Simulation summary

compound, symmetry, case, theory, remark, result
C15H13ClN2O2S, "P-1, #2", "C vacancy defect, 2i site at (0.24, 0.99, 0.43), in equilibrium with the host's decomposition products", r2SCAN+rVV10 with HSE06 band edges, further charges may be stable, formation energy with Fermi level at valence band top (charge +1) 1.06 eV; formation energy with Fermi level at valence band top (charge 0) 0.18 eV
Hg2TiSe2S2, Fmm2, -, DFT-HSE06, -, formation energy -0.63 eV/atom
TiNbAlC, "P-3m1, #164", -, DFT-r2SCAN, -, shear modulus 124 GPa; Young's modulus 297 GPa
TiNiGe, "Pnma, #62", (001)-plane biaxial strain: +0.75%, DFT-PBEsol, -, volume 13.6 Å³/atom
Co2Ni4Zn, "C2/m, #12", -, DFT-r2SCAN, -, quadrupole coupling size (Zn) 2.32 MHz; highest NQR line (Zn) 0.689 MHz
Y2CrTiO6, "P21/c, #14", -, r2SCAN+U, -, nearest neighbours (Cr–O) 1.98 Å; nearest neighbours (Ti–O) 2.00 Å; nearest neighbours (Y–O) 2.24 Å
Sc2Pt2In, P4/mbm, -, DFT-r2SCAN, -, resistivity times mean free path along worst axis 21.4 ×10⁻¹⁶ Ω m²
Mg2Ge2As3P, C2, interstitial Ag, "the study of a defect (r2SCAN, against HSE06's band edges)", -, "defect's formation energy in mid-gap, under the growth that favours it 1.60 eV; interstitial's formation energy in mid-gap, from its element 1.60 eV"